DFT results

r²SCAN gives Fe0.72Zr0.11B0.17 glass (remark: a learned potential made the glass) a volumetric mass density of 7.252 g/cm³ and a formation energy E_f of 0.001 eV atom⁻¹.
r²SCAN predicts that Nb6Co5Rh (C2/m) has a ρ_calc of 9.297 g/cm³, a mean nearest-neighbour (NN) spacing of 2.608 Å, a unit cell dimension a of 9.382 Å, a b lattice parameter of 5.520 Å, a unit-cell parameter c of 7.167 Å and a β (conventional cell) of 113.2 °.
r2SCAN+rVV10 gives In3P2 (P-4m2) a ρ_calc of 5.26 g/cm³, an E_hull (compound itself excluded from the hull) of 19 meV atom⁻¹, an E_coh of 3.27 eV atom⁻¹ and a DOS(EF) of 0.11 per eV per atom.
r2SCAN+rVV10 predicts that ordered WTe1.25S0.75 (Cm, No. 8) has a ρ_calc of 8.854 g/cm³, a mean nearest-neighbour (NN) spacing of 2.535 Å, a unit cell dimension a of 28.22 Å, a b lattice parameter of 3.392 Å, a unit-cell parameter c of 5.827 Å and a β (conventional cell) of 98.85 °.
r²SCAN predicts that Os1 Ti8 W2 (C2/m, No. 12) (non-spin-polarized) has a ρ_calc of 8.77 g/cm³, an E_coh of 5.74 eV atom⁻¹ and a DOS(EF) of 1.143 per eV per atom.
r²SCAN predicts that MnFeCoRh (F-43m) has a ρ_calc of 8.88 g/cm³, an E_hull (compound itself excluded from the hull) of 62 meV atom⁻¹, an E_coh of 4.77 eV atom⁻¹ and a DOS(EF) of 0.25 per eV per atom.
r2SCAN+rVV10 predicts that Pd2 Se4 Ta1 (Fd-3m, No. 227) has a ρ_calc of 7.80 g/cm³, an E_hull (compound itself excluded from the hull) of 293 meV atom⁻¹, an E_coh of 4.37 eV atom⁻¹ and a DOS(EF) of 0.46 per eV per atom.
r2SCAN+rVV10 predicts that amorphous Si77Al15Na8 oxide (remark: a learned potential made the glass) has a volumetric mass density of 2.305 g/cm³, a Young's modulus of elasticity of 63.312 GPa, an average cation coordination of 4.162, a mean bond length of 1.735 Å and a formation energy E_f of -2.959 eV atom⁻¹.
r²SCAN gives niobium nitride (P-62m, No. 189) a ρ_calc of 7.75 g/cm³, an E_coh of 6.95 eV atom⁻¹ and a DOS(EF) of 0.117 per eV per atom. In the lab, NbN (NaCl type, Fm-3m) shows a cohesive energy of 7.405 eV per atom. In the lab, NbN (fcc, Fm-3m) shows a density of 8.47 g/cm³.
r²SCAN predicts that B9 Mg2 V4 (R-3m, No. 166) has a ρ_calc of 4.20 g/cm³, an E_coh of 5.81 eV atom⁻¹ and a DOS(EF) of 0.412 per eV per atom.
r²SCAN predicts that cubic NiP2 (Pa-3) has a ρ_calc of 4.98 g/cm³, an E_coh of 4.23 eV atom⁻¹ and a DOS(EF) of 0.059 per eV per atom. In the lab, it shows a density of 4.7 g/cm³ (pyrite).
r2SCAN+rVV10 gives In2 S5 Sn2 (P-3m1, No. 164) a ρ_calc of 4.70 g/cm³, an E_hull (compound itself excluded from the hull) of 76 meV atom⁻¹, an E_coh of 3.65 eV atom⁻¹ and a DOS(EF) of 0.19 per eV per atom.
r²SCAN predicts that O5 Sc2 Ti1 (Pnma, No. 62) has a ρ_calc of 3.90 g/cm³ and an E_coh of 6.97 eV atom⁻¹.
r²SCAN gives ordered BaSe0.25Te0.75 (Pmmm, No. 47) a ρ_calc of 4.969 g/cm³, a mean nearest-neighbour (NN) spacing of 3.443 Å, a unit cell dimension a of 4.913 Å, a b lattice parameter of 6.976 Å, a unit-cell parameter c of 9.859 Å and a mean Ba-site bond distance (CN = 6) of 3.483 Å.
r²SCAN gives ordered Ge0.875Si0.125O2 (Fmmm, No. 69) a ρ_calc of 6.02 g/cm³, an E_hull (compound itself excluded from the hull) of 29 meV atom⁻¹ and an E_coh of 5.16 eV atom⁻¹.
r²SCAN gives O7 Sr1 W2 (P-1, No. 2) a ρ_calc of 6.17 g/cm³, an E_hull (compound itself excluded from the hull) of 58 meV atom⁻¹ and an E_coh of 6.36 eV atom⁻¹.